Task: estimate the r2SCAN+rVV10 result for Na2CuSbTe3 (space group P213).
Answer: volume of the unit cell (28 atoms) 841.1 Å³

Task: estimate the r²SCAN result for double perovskite barium manganese tungstate (space group Fm3̄m) (remark: not the ground state).
Answer: volume of the unit cell (40 atoms) 554.2 Å³